First-principles data

orthorhombic GaNaSb4 in Pnma, temperature: 600, bands: hse06, carriers: electrons, doping: 19
functional: AMSET without the carriers' screening of phonons (r2SCAN's bands fitted to HSE06's, with spin-orbit coupling)
AMSET-calculated electron mobility μe at 600 K: 71 cm²/(V s)
electron mobility μe at 600 K along the second-highest-mobility axis (AMSET): 90 cm²/(V s)
ratio of POP to total scattering rate for electrons in the pristine crystal at T = 600 K: 87 %
Fröhlich scattering rate for electrons in the pristine material at 600 K: 53.5 per ps
μe (n = 10¹⁹ cm⁻³, 600 K, AMSET): 59 cm²/(V s)
n-type electrical conductivity from AMSET at a carrier density of 10¹⁹ cm⁻³ and T = 600 K: 94 S/cm